First-principles data

PbMg39O40 [Fmmm] / r²SCAN / cell volume 3034 Å³ / number of formula units Z 4
Ac3Cu2MnO9 [P-3m1] / r2SCAN+U / unit cell volume (15 atoms) 182.1 Å³ / volume per atom 12.14 Å³
rock-salt InTe / rev-vdW-DF2 / volume of the unit cell (Z = 4) 243.0 Å³ / volume per atom 30.38 Å³
tetragonal Pb2HfNbO6 [#123] / PBEsol / conventional cell volume 135.2 Å³ / number of formula units Z 1
hexagonal Mg2NiSn [#194] / r²SCAN / unit cell volume 145.0 Å³ / number of formula units Z 2
trigonal HgZn4Te5 [#156] / PBEsol / conventional cell volume 583.4 Å³ / number of formula units Z 2 / volume per atom 29.17 Å³
In2Al5P7 [R3m] / HSE06 / unit cell volume (hexagonal axes, 42 atoms) 917.8 Å³
monoclinic BaB2S4 [#9] / MACE-MPA-0 (machine-learned potential) / unit cell volume (Z = 4) 628.4 Å³
trigonal SnGeSi [#164] / HSE06 / cell volume (6 atoms) 153.6 Å³
SrSiTeO6 [P-6c2] / MACE-MPA-0 (machine-learned potential) / unit cell volume (18 atoms) 240.6 Å³
Ca2MoCrO6 [P4/mmm] / PBE+U / unit cell volume (Z = 1) 121.1 Å³ / volume per atom 12.11 Å³
trigonal Al3PAsSb [#156] / LDA / conventional cell volume 140.5 Å³ / number of atoms in the cell 6
cubic Sn2ScTaO6 [#225] / PBEsol / volume of the conventional unit cell (Z = 4) 526.2 Å³
monoclinic Al4SiO8 [#12] / r²SCAN / unit cell volume 247.0 Å³ / number of formula units Z 2
orthorhombic InS / r2SCAN+rVV10 / unit-cell volume 189.4 Å³ / number of atoms in the cell 8 / volume per atom 23.67 Å³
rhombohedral In2Al3P2Sb3 [#160] / LDA / unit-cell volume (hexagonal axes) 806.9 Å³ / number of atoms in the cell 30
tetragonal La2MgSi2 [#127] / r²SCAN / unit cell volume (10 atoms) 255.3 Å³ / volume per atom 25.53 Å³
hexagonal Pt2InBi [#187] / r²SCAN / unit cell volume (4 atoms) 86.20 Å³ / volume per atom 21.55 Å³
Mg3Ni2Ga [Fd-3m] / r²SCAN / unit cell volume (Z = 16) 1487 Å³ / volume per atom 15.49 Å³
orthorhombic Ti2O3 [#73] / r2SCAN+U / volume of the conventional unit cell (Z = 16) 884.0 Å³ / volume per atom 11.05 Å³
Pr2ZrO2 [I4/mmm] / PBEsol (remark: doubtful: the cells may be in different spin or electronic states, so their differences needn't come from the stated change) / volume of the conventional unit cell (Z = 2) 209.2 Å³
hexagonal Ti4GaC2Se [#187] / AM05 / unit-cell volume (8 atoms) 105.5 Å³ / volume per atom 13.19 Å³
tetragonal NaFeF6 [#102] / r2SCAN+U / unit cell volume (16 atoms) 230.4 Å³
cubic Ba2PbUO6 [#225] / r2SCAN+rVV10 / unit cell volume (Z = 4) 710.4 Å³